Calculated properties

vdW-DF-cx run on gamma′-Fe4N (space group Pm-3m) finished: total spin moment = 9.49 μB/formula unit
r2SCAN run on Ga2V3O8 (space group P63mc) finished: magnetic moment = 0.00 μB/formula unit
r2SCAN run on triclinic NbGa4Mg3Ag8F28 (space group P1) (remark: the magnetic order is undecided) finished: magnetic moment = 1.00 μB per formula unit
HSE06 run on monoclinic MnCaCl6 (space group C2) finished: total magnetic moment = 3.00 μB/formula unit
PBE run on cubic Al2Ce (space group Fd-3m) finished: net magnetic moment = 0.9 μB per formula unit
r²SCAN+rVV10 run on rhombohedral Ti3C2O2 (space group R-3m) finished: magnetic moment = 0.00 μB/formula unit
r2SCAN run on Co2Ge3 (space group C2/c) (remark: the magnetic order is undecided) finished: total spin moment = 0.16 μB per formula unit
r²SCAN+rVV10 run on Sc4RuCl6 (space group Pbam) finished: net moment = 0.00 μB/formula unit
r²SCAN+rVV10 run on triclinic Mo5CrTe8 (space group P1) finished: net moment = 2.03 μB/formula unit
r2SCAN run on tetragonal MoO (space group I4_1/amd) finished: magnetic moment = 0.00 μB per formula unit
r2SCAN run on Mn3PtB (space group Pm-3m) finished: magnetic moment = 0.00 μB per formula unit
r2SCAN run on rhombohedral KSbN2 (space group R-3m) finished: total spin moment = 0.00 μB/formula unit
LAK run on tetragonal HfTi2BaO6 (space group P4/mmm) (remark: another spin order may be lower) finished: net moment per formula unit = 0.89 μB
r2SCAN run on tetragonal NiTm2BaO5 (space group P4/mbm) (remark: 4f moments left out) finished: magnetic moment = 0.00 μB/formula unit
HSE06+D3 run on orthorhombic Zn4TeSe3 (space group Pmm2) finished: total magnetic moment = 0.00 μB/formula unit
r²SCAN+U run on cubic NiMg3O4 (space group Pm-3m) finished: total magnetic moment per formula unit = 0.00 μB
r²SCAN+rVV10 run on Rb3AuPb4 (space group P-4m2) finished: total spin moment = 0.00 μB per formula unit
r²SCAN+rVV10 run on PbSn2Br2F4 (space group C2/m) finished: M_tot = 0.00 μB per formula unit
r2SCAN run on Ba3YInSb4 (space group P-1) finished: total spin moment per formula unit = 0.00 μB
SOGGA11 run on tetragonal Co8RuFeZr2 (space group P-4m2) (remark: another spin order may be lower) finished: total magnetic moment per formula unit = 13.97 μB
r2SCAN run on monoclinic Ta2Ca4O9 (space group P2_1/c) finished: net magnetic moment = 0.00 μB/formula unit
rev-vdW-DF2 run on O'3-NiNaO2 (space group C2/m) finished: magnetic moment = 1.0 μB/formula unit
r²SCAN+rVV10 run on NaCl-type ScC finished: magnetic moment = 0.00 μB per formula unit
r²SCAN+U+rVV10 run on monoclinic MnBrCl2 (space group C2/m) finished: total magnetic moment = 0.00 μB/formula unit
r²SCAN+rVV10 run on monoclinic TcHg7Mg7LiSe8S8 (space group Pm) finished: M_tot = 0.00 μB per formula unit
r2SCAN run on tetragonal Al8CoZr2 (space group P4/mmm) finished: magnetic moment = 0.00 μB/formula unit
PBE+U run on orthorhombic Al8Rh3Gd3 (space group Immm) (remark: another spin order may be lower) finished: net magnetic moment = 21.90 μB/formula unit
r²SCAN+D4 run on monoclinic P4O7 (space group Cc) finished: total spin moment = 0.00 μB/formula unit
r2SCAN run on tetragonal MnCs2F2I4 (space group I4/mmm) (remark: another spin order may be lower) finished: magnetic moment = 3.10 μB/formula unit
r2SCAN run on Hf6Co7Ga16 (space group Fm-3m) finished: magnetic moment = 4.21 μB/formula unit
r2SCAN run on NaSr3RuO6 (space group R-3c) finished: total magnetic moment = 0.00 μB per formula unit
r2SCAN run on V3TcMn2 (space group Cmmm) finished: total spin moment = 0.32 μB per formula unit